According to r2SCAN+rVV10, Sc2AsI2 in P-3m1 has a density of states at the Fermi level with spin-orbit coupling of 0.34 per eV per atom.

At the r2SCAN meta-GGA level, Rh3Ni3Ta2 in Pmmm shows an average Bader charge of Ta of 1.49 e, an average Bader charge of Ni of -0.28 e and an average Bader charge of Rh of -0.72 e.

According to DFT (PBEsol), IrHf2 in P4/mmm has a lowest optical-branch frequency at the BZ center (negative for an imaginary mode) of 64.59 cm-1, an ab-plane electron-phonon resistivity at 300 K of 43.47 μΩ-cm, a ρph(300 K) along c of 83.24 μΩ-cm, an electron-phonon coupling strength λ of 0.853 and an electronic MFP λe (T = 300 K) of 2.667 nm.

At the r2SCAN meta-GGA level, CuTiHf in I4mm shows a CIELAB lightness L* of 81, a CIE 1976 a* coordinate of -1, a CIELAB b* of 0.00 and a CIE 1976 a,b chroma of 1.